First-principles data

| crystal | space group | theory | result |
|---|---|---|---|
| CmZnSbO | P4/nmm, no. 129 | DFT-r2SCAN | total magnetization 0.00 μB per formula unit |
| Np2CmO6 | C2, no. 5 | r2SCAN+U | total magnetization 12 μB per formula unit; saturation magnetic polarisation Js 1.15 T |
| Cm4Se7S | P1, no. 1 | DFT-r2SCAN | total magnetization 0.00 μB per formula unit |
| Cm2SnI2 | P-3m1, no. 164 | r2SCAN+rVV10 | total magnetization 0.00 μB per formula unit |
| NiCm2SnO6 | P2_1/c, no. 14 | r2SCAN+U | total magnetization 0.00 μB per formula unit |
| Ba2FeCmO6 | Fm-3m, no. 225 | r2SCAN+U | total magnetization 10 μB per formula unit; saturation magnetic polarisation Js 0.81 T; spin polarisation at the Fermi level 100 % |